r²SCAN run on Fe4Rh (space group R-3m) finished: V/N = 12.4 A^3/atom
r2SCAN with HSE06 band edges run on Zn2NaRbP2 (space group P-3m1), Mn-on-Zn substitution finished: N_unpaired (q = 0) = 5